## ordered Cd0.875Hg0.125Te (No. 156)
Stillinger-Weber (force field) results
shear modulus (Hill average): 19.19 GPa
Young's modulus (Hill average): 50.04 GPa
elastic constant C11: 69.59 GPa
elastic constant C12: 30.74 GPa
elastic constant C13: 27.45 GPa
elastic constant C33: 72.81 GPa

## ScIn3O4Cl2Br2 (No. 42)
MACE-MPA-0+D3(BJ) (machine-learned potential) results
shear modulus (Hill average): 15.17 GPa
Young's modulus (Hill average): 35.78 GPa
highest zone-centre vibration of the computed cell: 589.3 cm⁻¹
energy of mixing from Sc2O2ClBr and In2O2ClBr in the Pmm2 structure: 24.16 meV/atom
Poisson's ratio (Hill average): 0.179

## MoCuAl4 (No. 139)
PET-MAD-S 1.6 (machine-learned potential) results
shear modulus (Hill average): 53.39 GPa
Young's modulus (Hill average): 134.5 GPa
elastic constant C11: 121.0 GPa
elastic constant C12: 79.63 GPa
elastic constant C13: 50.16 GPa
elastic constant C33: 258.9 GPa

## MnCo2B4 (No. 71)
PET-OMat-S (machine-learned potential) results
shear modulus (Hill average): 145.9 GPa
Young's modulus (Hill average): 372.6 GPa
Poisson's ratio (Hill average): 0.277
longitudinal speed of sound in a polycrystal: 8.384 km/s
transverse speed of sound in a polycrystal: 4.657 km/s
elastic Debye temperature: 784.8 K

## BeMnO2 (No. 122), lattice parameters set to BeCdO2 values
r²SCAN results
shear modulus (Hill average): 61.57 GPa
Young's modulus (Hill average): 156.2 GPa
elastic constant C11: 216.2 GPa
elastic constant C12: 66.52 GPa
elastic constant C13: 92.71 GPa
elastic constant C33: 114.7 GPa

## Pb3MgSnS5 (No. 160)
PET-OMat-S (machine-learned potential) results
shear modulus (Hill average): 27.05 GPa
Young's modulus (Hill average): 69.70 GPa
elastic constant C11: 80.95 GPa
elastic constant C12: 35.03 GPa
elastic constant C13: 43.43 GPa
elastic constant C33: 91.43 GPa

## Ag2CaPbBr6 (No. 146)
GGA-PBEsol results
shear modulus (Hill average): 6.31 GPa
Young's modulus (Hill average): 17.80 GPa
elastic constant C11: 40.31 GPa
elastic constant C12: 28.31 GPa
elastic constant C13: 30.07 GPa

## In6Ga2NAs7 (No. 1)
PET-OMat-S (machine-learned potential) results
shear modulus (Hill average): 24.40 GPa
Young's modulus (Hill average): 63.16 GPa
highest zone-centre vibration of the computed cell: 433.0 cm⁻¹
energy of mixing from Ga8NAs7 and In8NAs7 in the R3 structure: 23.72 meV/atom
Poisson's ratio (Hill average): 0.294
Vickers hardness (empirical estimate): 3.684 GPa

## HfZr4Cu (No. 123)
PET-OMAD-S (machine-learned potential) results
shear modulus (Hill average): 22.25 GPa
Young's modulus (Hill average): 61.86 GPa
elastic constant C11: 126.7 GPa
elastic constant C12: 63.96 GPa
elastic constant C13: 91.21 GPa
elastic constant C33: 99.80 GPa

## Mg6GaSn (No. 123)
SevenNet-l3i5 (machine-learned potential) results
shear modulus (Hill average): 8.38 GPa
Young's modulus (Hill average): 23.59 GPa
elastic constant C11: 57.80 GPa
elastic constant C12: 35.18 GPa
elastic constant C13: 34.75 GPa
elastic constant C33: 57.29 GPa

## MoZrSnSe6 (P312)
rev-vdW-DF2 results
shear modulus (Hill average): 20.37 GPa
Young's modulus (Hill average): 51.90 GPa
elastic constant C11: 82.07 GPa
elastic constant C12: 35.33 GPa
elastic constant C13: 19.32 GPa
elastic constant C33: 49.57 GPa

## ScTaMoIr (No. 216), lattice parameters set to TiTaMoIr values
PET-OMat-S (machine-learned potential) results
shear modulus (Hill average): 97.49 GPa
Young's modulus (Hill average): 257.6 GPa
elastic constant C11: 395.8 GPa
elastic constant C12: 162.1 GPa
elastic constant C44: 86.37 GPa
Poisson's ratio (Hill average): 0.321

## C7H4F2Se (No. 11)
rVV10 results
shear modulus (Hill average): 3.51 GPa
Young's modulus (Hill average): 9.44 GPa
Poisson's ratio (Hill average): 0.346

## KGeP (No. 186)
PET-MAD-S 1.6 (machine-learned potential) results
shear modulus (Hill average): 27.40 GPa
Young's modulus (Hill average): 66.45 GPa
elastic constant C11: 79.10 GPa
elastic constant C12: 19.87 GPa
elastic constant C13: 21.04 GPa
elastic constant C33: 65.70 GPa

## Zn6S5Se (C222)
HSE results
shear modulus (Hill average): 33.57 GPa
Young's modulus (Hill average): 87.27 GPa
Poisson's ratio (Hill average): 0.300
longitudinal speed of sound in a polycrystal: 5.243 km/s
transverse speed of sound in a polycrystal: 2.804 km/s
elastic Debye temperature: 340.9 K

## Ag10PtAu (No. 69)
EAM (force field) results
shear modulus (Hill average): 33.70 GPa
Young's modulus (Hill average): 91.59 GPa
highest zone-centre vibration of the computed cell: 182.4 cm⁻¹
energy of mixing from Ag5Pt and Ag5Au in the Pmmm structure: 15.94 meV/atom
Poisson's ratio (Hill average): 0.359
longitudinal speed of sound in a polycrystal: 3.539 km/s

## K2ZrTaC6 (No. 225)
MACE-MPA-0 (machine-learned potential) results
shear modulus (Hill average): 16.21 GPa
Young's modulus (Hill average): 45.16 GPa
elastic constant C11: 141.6 GPa
elastic constant C12: 34.33 GPa
elastic constant C44: 5.06 GPa
Poisson's ratio (Hill average): 0.393

## MgAg2GeS4 (P-42m)
GGA-PBEsol results
shear modulus (Hill average): 17.97 GPa
Young's modulus (Hill average): 49.35 GPa
elastic constant C11: 79.27 GPa
elastic constant C12: 58.16 GPa
elastic constant C13: 56.62 GPa

## Sr3Mn2O5 (No. 71)
MACE-MPA-0 (machine-learned potential) results
shear modulus (Hill average): 44.70 GPa
Young's modulus (Hill average): 111.3 GPa
Poisson's ratio (Hill average): 0.245
longitudinal speed of sound in a polycrystal: 5.220 km/s
transverse speed of sound in a polycrystal: 3.033 km/s
elastic Debye temperature: 402.1 K

## In2Au3Sb5 (No. 160)
PET-OMAD-S (machine-learned potential) results
shear modulus (Hill average): 5.60 GPa
Young's modulus (Hill average): 16.25 GPa
elastic constant C11: 70.80 GPa
elastic constant C12: 53.47 GPa
elastic constant C13: 44.94 GPa
elastic constant C33: 63.01 GPa

## Sc3BiSeS5 (P21/m)
PET-OMat-S (machine-learned potential) results
shear modulus (Hill average): 32.62 GPa
Young's modulus (Hill average): 84.26 GPa
highest zone-centre vibration of the computed cell: 336.5 cm⁻¹
energy of mixing from Sc3BiS6 and Sc3BiSe6 in the P21/m structure: -1.511 meV/atom
Poisson's ratio (Hill average): 0.291
longitudinal speed of sound in a polycrystal: 4.981 km/s

## AgIn3P2Te2 (No. 115)
N12 results
shear modulus (Hill average): 21.44 GPa
Young's modulus (Hill average): 56.69 GPa
elastic constant C11: 87.47 GPa
elastic constant C12: 28.66 GPa
elastic constant C13: 43.03 GPa
elastic constant C33: 73.19 GPa

## SrHSI (P63mc)
PET-OMat-S (machine-learned potential) results
shear modulus (Hill average): 6.21 GPa
Young's modulus (Hill average): 16.78 GPa
elastic constant C11: 27.65 GPa
elastic constant C12: 19.13 GPa
elastic constant C13: 15.51 GPa
elastic constant C33: 19.90 GPa

## Ru2Ir3Ag (P4/mmm)
MACE-MPA-0 (machine-learned potential) results
shear modulus (Hill average): 123.1 GPa
Young's modulus (Hill average): 318.1 GPa
elastic constant C11: 565.8 GPa
elastic constant C12: 105.9 GPa
elastic constant C13: 163.2 GPa
elastic constant C33: 339.4 GPa

## AuCrS2 (P2/c)
PET-OMat-S (machine-learned potential) results
remark: not the ground state
shear modulus (Hill average): 32.38 GPa
Young's modulus (Hill average): 85.46 GPa
Poisson's ratio (Hill average): 0.320
longitudinal speed of sound in a polycrystal: 4.214 km/s
transverse speed of sound in a polycrystal: 2.170 km/s
elastic Debye temperature: 271.6 K

## ordered CdS0.8Te0.2 (No. 156)
Stillinger-Weber (force field) results
shear modulus (Hill average): 34.71 GPa
Young's modulus (Hill average): 86.79 GPa
elastic constant C11: 106.2 GPa
elastic constant C12: 35.96 GPa
elastic constant C13: 31.73 GPa
elastic constant C33: 110.3 GPa

## BaMgC2O6 (No. 148)
MACE-MPA-0+D3(BJ) (machine-learned potential) results
shear modulus (Hill average): 31.34 GPa
Young's modulus (Hill average): 81.73 GPa
elastic constant C11: 176.1 GPa
elastic constant C12: 65.41 GPa
elastic constant C13: 44.05 GPa
elastic constant C33: 62.35 GPa

## BaLaO6I (No. 149)
SevenNet-0 (machine-learned potential) results
shear modulus (Hill average): 26.99 GPa
Young's modulus (Hill average): 71.28 GPa
elastic constant C11: 145.2 GPa
elastic constant C12: 89.91 GPa
elastic constant C13: 38.11 GPa
elastic constant C33: 61.55 GPa

## SmAuO2 (No. 166)
MACE-MPA-0 (machine-learned potential) results
shear modulus (Hill average): 29.60 GPa
Young's modulus (Hill average): 81.15 GPa
elastic constant C11: 160.3 GPa
elastic constant C12: 76.37 GPa
elastic constant C13: 70.63 GPa
elastic constant C33: 187.2 GPa

## MoGa2SbO8 (No. 65)
PET-OMat-S (machine-learned potential) results
remark: not the ground state
shear modulus (Hill average): 92.44 GPa
Young's modulus (Hill average): 237.8 GPa
Poisson's ratio (Hill average): 0.286
longitudinal speed of sound in a polycrystal: 7.142 km/s
transverse speed of sound in a polycrystal: 3.909 km/s
elastic Debye temperature: 581.8 K

## AgMnZrS4 (No. 74)
MACE-MPA-0 (machine-learned potential) results
remark: not the ground state
shear modulus (Hill average): 16.63 GPa
Young's modulus (Hill average): 46.12 GPa
highest zone-centre vibration of the computed cell: 344.6 cm⁻¹
Poisson's ratio (Hill average): 0.387
longitudinal speed of sound in a polycrystal: 4.584 km/s
transverse speed of sound in a polycrystal: 1.972 km/s

## TiNiPt2Al2 (No. 38)
PET-OMat-S (machine-learned potential) results
shear modulus (Hill average): 60.37 GPa
Young's modulus (Hill average): 161.7 GPa
Poisson's ratio (Hill average): 0.339
longitudinal speed of sound in a polycrystal: 4.835 km/s
transverse speed of sound in a polycrystal: 2.386 km/s
elastic Debye temperature: 328.0 K